{"compound": "SrCaCuSi3", "space_group": "Fmmm", "system": "(001) surface, ending in half a plane of Sr over 2 Si", "method": "r2SCAN", "work function [eV]": 2.6}